Calculated properties

BaPbZr₂O₆ in Amm2
functional: DFT-PBEsol
unit cell volume: 292.0 Å³
number of atoms in the cell: 20
volume per atom: 14.60 Å³

ordered InP₀.₅As₀.₅ in P3m1
functional: DFT-PBE
unit cell volume (4 atoms): 113.0 Å³
volume per atom: 28.26 Å³

W2SeO5 in I4/mmm
functional: DFT-PBEsol
unit cell volume (Z = 2): 249.9 Å³

InGa5Sb6 in P3m1
functional: r2SCAN+D3(BJ)+SOC
unit cell volume (12 atoms): 353.3 Å³

NbMo₈ in I4/mmm
functional: r2SCAN+D3(BJ)
unit cell volume (18 atoms): 281.9 Å³
volume per atom: 15.66 Å³

Nb6Mo5W in Imm2
functional: PET-MAD-S 1.6 (machine-learned potential)
unit cell volume (24 atoms): 403.4 Å³
volume per atom: 16.81 Å³

TaNb2MoS2 in P4mm
functional: r2SCAN+rVV10
unit cell volume: 100.1 Å³
number of atoms in the cell: 6

PdNiAl₄ in P4/mmm
functional: DFT-PBE
unit cell volume: 99.14 Å³
number of atoms in the cell: 6

Sr₂Ga₃ in Fdd2
functional: DFT-r2SCAN
unit cell volume: 1048 Å³
number of atoms in the cell: 40

1T-LiTiSe₂
functional: r2SCAN+rVV10
unit cell volume (4 atoms): 74.00 Å³
volume per atom: 18.50 Å³

RbLiMnF₆ in Imma
functional: PBE+U
unit cell volume: 548.3 Å³
number of formula units Z: 4

L12 Fe₃Ga
functional: DFT-r2SCAN
unit cell volume (Z = 1): 48.27 Å³
volume per atom: 12.07 Å³